Computed values

Within DFT (PBEsol), LaMgAg (space group No. 139) is found to have a softest optical mode frequency at q = 0 (negative if unstable) of 66.61 cm^-1, a phonon resistivity ρ_ph perpendicular to c at T = 300 K of 63.99 μΩ cm, a c-axis resistivity due to electron-phonon scattering at 300 K of 84.46 μΩ cm, a λ of 0.734 and an average distance an electron travels between collisions at 300 K of 2.584 nm.

MgAgZn2 (space group I-4m2) was studied in PET-OMat-S (machine-learned potential), where its softest optical mode frequency at q = 0 (negative if unstable) equals 100.8 cm^-1.

Within r2SCAN meta-GGA, Au5Sn (space group No. 155) (+1.5% strain applied along the [0001] axis) is found to have a softest optical mode frequency at q = 0 (negative if unstable) of 30.49 cm^-1.

AlB4N5 (space group No. 44) (external pressure of 3 GPa) was studied in r2SCAN meta-GGA, where its softest optical mode frequency at q = 0 (negative if unstable) equals 307.0 cm^-1, its mean κ_lat (T = 300 K) equals 201.9 W m⁻¹ K⁻¹ and its mean κ_lat of the monoisotopic crystal at T = 300 K equals 231.2 W m⁻¹ K⁻¹.

delta-AuSn (+0.5% strain applied along the [0001] axis) was studied in r2SCAN meta-GGA, where its softest optical mode frequency at q = 0 (negative if unstable) equals 49.24 cm^-1.

Ni7Cu3 (space group No. 12) was studied in MACE-MPA-0 (machine-learned potential), where its softest optical mode frequency at q = 0 (negative if unstable) equals 111.3 cm^-1.

Within MACE-MPA-0 (machine-learned potential), Zn5S2Te3 (space group No. 119) is found to have a softest optical mode frequency at q = 0 (negative if unstable) of 39.80 cm^-1.

Within MACE-MPA-0 (machine-learned potential), Ba2PtAl2 (space group No. 166) is found to have a softest optical mode frequency at q = 0 (negative if unstable) of 42.68 cm^-1.

NiCu2Si (space group No. 139) was studied in MACE-MPA-0 (machine-learned potential), where its softest optical mode frequency at q = 0 (negative if unstable) equals 143.0 cm^-1.

Within SevenNet-0 (machine-learned potential), CuAl2Se3Br (space group No. 8) is found to have a softest optical mode frequency at q = 0 (negative if unstable) of 47.39 cm^-1.

Within DFT (PBEsol), Ti2TaVC4 (space group No. 166) is found to have a softest optical mode frequency at q = 0 (negative if unstable) of 121.2 cm^-1, a phonon resistivity ρ_ph perpendicular to c at T = 300 K of 25.79 μΩ cm, a c-axis resistivity due to electron-phonon scattering at 300 K of 23.99 μΩ cm, a λ of 0.530 and an average distance an electron travels between collisions at 300 K of 4.971 nm.

Within HSE06 hybrid DFT, RbAgAlF6 (space group No. 5) is found to have a softest optical mode frequency at q = 0 (negative if unstable) of -38.94 cm^-1.